Within DFT (PBE), WRu3 in Pm-3m is found to have a volume of the unit cell (4 atoms) of 57.35 Å³ and a volume per atom of 14.34 Å³.
ZrSiP in Pnma was studied in DFT (PBEsol), where its volume of the conventional unit cell equals 196.3 Å³ and its number of atoms in the cell equals 12.
Within LAK, LaAlH6 in Fm-3m is found to have a volume of the conventional unit cell (Z = 4) of 511.0 Å³ and a volume per atom of 15.97 Å³.
Within r2SCAN meta-GGA, TiFe4Si3 in P4/mmm is found to have a conventional cell volume (Z = 1) of 85.52 Å³.
Within r2SCAN+rVV10, HgSn in Pm-3m is found to have a unit cell volume (2 atoms) of 50.32 Å³ and a volume per atom of 25.16 Å³.
ScLuAl2O6 in I-42m was studied in DFT (PBEsol), where its cell volume V equals 191.4 Å³, its number of formula units Z equals 2 and its volume per atom equals 9.568 Å³.
Within MACE-MPA-0 (machine-learned potential), Sc3Sb2Te in C2/c is found to have a volume of the conventional unit cell of 616.1 Å³ and a number of formula units Z of 4.
Zn7Se4S2Te in Cm was studied in SevenNet-l3i5+D3(BJ) (machine-learned potential), where its unit cell volume equals 630.2 Å³ and its number of formula units Z equals 2.
Within r2SCAN meta-GGA, PtPd2Ga in Fmmm is found to have a unit cell volume (32 atoms) of 476.4 Å³ and a volume per atom of 14.89 Å³.
Fe2CoAl4 in I4/mmm was studied in r2SCAN meta-GGA, where its volume of the unit cell equals 188.7 Å³ and its number of atoms in the cell equals 14.
Within r2SCAN+rVV10, Cs2SnBr6 in P-3m1 is found to have a cell volume V (9 atoms) of 313.2 Å³.
alpha-FeP4 in P21/c was studied in RPBE, where its cell volume equals 444.0 Å³ and its number of formula units Z equals 6.
tetragonal Na2ZnSnS4 was studied in r2SCAN meta-GGA, where its cell volume (Z = 2) equals 392.3 Å³.
NaCuC2 in P4/mmm was studied in r2SCAN meta-GGA, where its unit cell volume (Z = 1) equals 68.19 Å³.
Within r2SCAN+U, Li2MgMn3O8 in R-3m is found to have a volume of the conventional unit cell (hexagonal axes) of 412.4 Å³ and a number of atoms in the cell of 42.
Within r2SCAN+rVV10, Li3NbO4 in P63mc is found to have a unit-cell volume of 175.0 Å³ and a number of atoms in the cell of 16.
BaHg3Bi2 in P6/mmm was studied in r2SCAN+rVV10, where its cell volume V (6 atoms) equals 184.3 Å³ and its volume per atom equals 30.72 Å³.
Within DFT (PBEsol), Ru2CuZn in P4mm is found to have a unit cell volume (4 atoms) of 51.51 Å³.
Hf2ZrTi3Nb3Pd3 in Cmm2 was studied in PET-OMat-S (machine-learned potential), where its unit cell volume (24 atoms) equals 430.3 Å³.
Ni2ZnO4 in I41/a was studied in MACE-MPA-0 (machine-learned potential), where its conventional cell volume (Z = 4) equals 286.0 Å³.
LaCu5Si in P3 was studied in r2SCAN meta-GGA, where its unit cell volume equals 1224 Å³, its number of formula units Z equals 11 and its volume per atom equals 15.90 Å³.
Within r2SCAN meta-GGA, HfNb5C6 in C2/m is found to have a unit cell volume of 274.3 Å³ and a number of atoms in the cell of 24.
Ti4Ga3 in Cmmm was studied in DFT (PBEsol), where its unit cell volume (Z = 2) equals 213.6 Å³.
Dy2Mg3Ge3 in P63/mmc was studied in r2SCAN meta-GGA, where its unit cell volume (16 atoms) equals 358.9 Å³.